LiYAl4 (space group P-3m1)
functional: SCAN
unit-cell volume (Z = 2): 230.1 Å³

KNCO (space group R3m)
functional: WC
unit-cell volume (hexagonal axes, 12 atoms): 238.5 Å³
volume per atom: 19.87 Å³

GdPt2 (space group Fd-3m)
functional: PET-OMat (a learned potential that was trained on PBE), at its own relaxed structure and not DFT's
unit-cell volume (Z = 8): 461.0 Å³
volume per atom: 19.21 Å³

Ti2AuB3 (space group P-3m1)
functional: r2SCAN meta-GGA
unit-cell volume: 129.2 Å³
number of atoms in the cell: 12

triclinic InSb₃S₂Te₄ (space group #1)
functional: rVV10
unit-cell volume (10 atoms): 314.6 Å³

monoclinic Na₂ScSbTe₄ (space group #10)
functional: PET-OMat-S (machine-learned potential)
unit-cell volume: 248.2 Å³
number of atoms in the cell: 8
volume per atom: 31.02 Å³

monoclinic In₃GaP₃Sb (space group #8)
functional: PET-OMAD-S (machine-learned potential)
unit-cell volume: 415.7 Å³
number of formula units Z: 2

brookite titanium(IV) oxide
functional: rigid-ion Morse (force field)
unit-cell volume: 259.5 Å³
number of formula units Z: 8

tetragonal LaAcO₂F₂ (space group #115)
functional: r2SCAN meta-GGA
unit-cell volume (Z = 1): 100.1 Å³

InBN2 (space group P-3m1)
functional: DFT-LDA
unit-cell volume: 97.52 Å³
number of atoms in the cell: 8

trigonal Hf₃C₂F (space group #164)
functional: HSE06 hybrid DFT
unit-cell volume: 80.24 Å³
number of atoms in the cell: 6

tetragonal Co₄Ni₄AsP₃ (space group #107)
functional: vdW-DF2
unit-cell volume (24 atoms): 303.7 Å³